r2SCAN+rVV10 run on BeS(110) with a MoN(10-10) overlayer (remark: this method failed a lab check: work of separation) finished: separation work = 0.931 J m⁻²
HSE06 with spin–orbit coupling run on W4Na2O13 (C2/m, #12), mobile electrons finished: (S²σ/τ)_max at T = 300 K = 9.8 ×10¹⁰ W/(m K² s), (S²σ/τ)_max at T = 600 K = 19 ×10¹⁰ W/(m K² s), (S²σ/τ)_max at T = 900 K = 26 ×10¹⁰ W/(m K² s)
r²SCAN run on Hf3SiC(010) surface (Cmcm, #63) finished: surface formation energy = 2.25 J m⁻²
r2SCAN+rVV10 with HSE06 band edges run on LaKS2 (R-3m, #166), sulfur self-interstitial finished: transition level ε(+2/0) measured from the VBM = 0.71 eV, transition level ε(+2/0) measured down from the CBM = 2.78 eV, transition level ε(0/-2) measured from the VBM = 2.91 eV, transition level ε(0/-2) measured down from the CBM = 0.58 eV
HSE06 run on CoOsF6 (R-3), (11-20) surface, 5.2 Å film finished: surface ionization potential (IP) = 8.33 eV
r2SCAN+U+rVV10 run on FeNaI4 (I-4, #82) finished: E_hull = 102 meV atom⁻¹, mass per unit volume = 3.82 g/cc, formation energy with SOC = -0.594 eV/atom
r²SCAN run on amorphous W78Mo16La6 (remark: a learned potential made the glass) finished: mass density ρ_m = 15.893 g/cc, E_form = 0.459 eV/atom
r2SCAN+rVV10 run on Ga2FeS4 (P-3m1, #164) finished: in-plane (ab) hole effective mass = 5.3 m₀, m*_h,∥c = 9.4 m₀
MACE-MPA-0 (machine-learned potential) run on CGe4Si (P3m1) finished: heat of formation = 0.38 eV/atom
r²SCAN run on CaRu2C2 (I4/mmm) finished: average QTAIM atomic volume of Ca = 13.8 Å³, average QTAIM atomic volume of Ru = 15.7 Å³, average QTAIM atomic volume of C = 13.0 Å³
HSE06 run on Mn7H4P6O24 (P-1, #2) finished: theoretical minimum direct band gap = 5.04 eV
TASK run on NaBiHf2O6 (R3) finished: hole conductivity effective mass (directional harmonic mean) = 4.116 m₀
r²SCAN run on Co4MoHf (F-43m, #216) finished: density of states at the Fermi level with spin-orbit coupling = 0.89 per eV per atom
r²SCAN run on Pb4ScSb3O13 (R3m) finished: avg. Bader charge (Pb) = 1.39 e, avg. Bader charge (Sc) = 2.15 e, avg. Bader charge (Sb) = 3.10 e, avg. Bader charge (O) = -1.31 e
r2SCAN+rVV10 run on C13H8Cl4N2 (P-1, #2) finished: average QTAIM atomic volume of C = 9.8 Å³, average QTAIM atomic volume of H = 5.8 Å³, average QTAIM atomic volume of N = 14.8 Å³, average QTAIM atomic volume of Cl = 30.8 Å³
PET-OMat-S+D3(BJ) (machine-learned potential) run on ZrK2H6 (P-62m, #189) finished: arithmetic mean of the Voigt and Reuss shear moduli = 26.33 GPa, VRH Young's modulus = 64.59 GPa, elastic stiffness c11 = 65.95 GPa, elastic stiffness c12 = 21.17 GPa, elastic stiffness c13 = 17.46 GPa, elastic stiffness c33 = 120.3 GPa
r²SCAN run on BiPd5Cr (P4/mmm, #123) finished: N_3d(E_F) of Cr in states/(eV·Cr atom) = 1.88, N_4d(E_F) of Pd in states/(eV·Pd atom) = 0.47, N_6s(E_F) of Bi in states/(eV·Bi atom) = 0.088, N_6p(E_F) of Bi in states/(eV·Bi atom) = 0.33
r2SCAN+rVV10 with HSE06 band edges run on BeHg4Se5 (I-4, #82), lithium substitutional on beryllium, under the most favorable growth conditions for the defect finished: formation energy with the Fermi level at midgap = 0.53 eV
HSE06 run on scheelite-type ZrGeO4, aluminum substitutional on zirconium finished: transition level ε(+3/-1) measured from the VBM = 1.29 eV, transition level ε(+3/-1) measured down from the CBM = 4.49 eV
DD-RSH-CAM with spin-orbit coupling run on GaInBa2O5 (Imma, #74) finished: theoretical DD-RSH-CAM direct–fundamental gap difference E_g,dir − E_g = 0.00 eV
r2SCAN with HSE06 band edges run on MgGa2GeN4 (I-42m), N vacancy finished: zero-phonon transition energy for hole capture by the q = 0 defect = 2.81 eV, Franck–Condon shift for hole capture at charge 0 = 0.67 eV, mean energy of the phonons coupled to hole capture by a centre of charge 0 = 53 meV, lower bound on the HR factor for hole capture at charge 0 = 12.8, ΔE_b (classical, nonradiative hole capture, q = 0) = 1.71 eV, PL peak position for radiative hole capture by the 0 charge state = 2.14 eV
GGA-PBEsol run on In2Al3As3Bi2 (R3m, #160), with the lattice vectors of In2Al3As3Sb2 finished: wavenumber of the lowest-lying optical phonon at the Brillouin zone centre (negative if imaginary) = 12.55 cm^-1
r²SCAN run on Ir3Rh3V2 (Pmmm, #47) finished: absorptive part of the interband relative permittivity at 0.5 eV = 41, absorptive part of the interband relative permittivity at 0.75 eV = 61, absorptive part of the interband relative permittivity at 1 eV = 76, absorptive part of the interband relative permittivity at 1.25 eV = 71, absorptive part of the interband relative permittivity at 1.5 eV = 67, absorptive part of the interband relative permittivity at 2 eV = 59
r²SCAN run on InAu3O6 (C2/m, #12) finished: κ_ph,a (300 K, r2SCAN BTE) = 1.16 W/(m·K), lattice contribution to the thermal conductivity along b at 300 K (Boltzmann transport, r2SCAN meta-GGA) = 3.23 W/(m·K), c-axis lattice thermal conductivity at 300 K from the Boltzmann transport equation with r2SCAN = 3.31 W/(m·K), Λ at κ_cum/κ_L = 0.5 (r2SCAN phonon BTE, 300 K) = 8.4 nm, average lattice thermal conductivity κ_L at 300 K without isotope scattering (Boltzmann transport equation, r2SCAN) = 2.57 W/(m·K), fractional four-phonon contribution to the inverse lifetime of heat-carrying phonons at 300 K from Boltzmann transport theory at the r2SCAN level = 21.7 %
r2SCAN shifted to the HSE06 gap run on RhZn2F8 (C2/m, #12) finished: index of refraction at 589 nm for light polarized 40° from the c-axis = 1.79, principal refractive index at 589 nm (38° from a) = 1.93, b-axis refractive index at 589 nm = 1.96
r²SCAN run on AgCrGeSe3 (Cmcm) finished: E_hull = 75 meV atom⁻¹, cohesive energy E_c = 3.38 eV/atom, mass per unit volume = 5.91 g/cc
r²SCAN run on Cu6Sr2As5(101) surface (I4/mmm, #139), slab thickness = 8.2 Å (remark: doubtful: the cells may differ in a second way, such as a distortion that only some of them made, so their differences needn't come from the stated change) finished: E_vac − E_F = 4.47 eV
r²SCAN run on Fe7Mn2 (P-3m1, #164) finished: shear modulus = 51 GPa
r2SCAN+rVV10 run on Zr7Cs2CI18 (R-3, #148) finished: E_hull = 0.0 meV atom⁻¹, cohesive energy E_c = 4.01 eV/atom, mass per unit volume = 5.41 g/cc, formation energy with SOC = -1.234 eV/atom
GLLB-SC run on HgZnCdMgSe4 (Pm, #6), 2/2 superlattice (remark: doubtful) finished: hole conductivity effective mass (directional harmonic mean) = 0.321 m₀
r²SCAN run on NbTa15 (Cmmm, #65) finished: N_5d(E_F) of Ta in states/(eV·Ta atom) = 1.08, N_4d(E_F) of Nb in states/(eV·Nb atom) = 1.01
r²SCAN run on Ga12MnLa4 (Im-3m, #229) finished: avg. Bader charge (La) = 1.32 e, avg. Bader charge (Mn) = 0.39 e, avg. Bader charge (Ga) = -0.47 e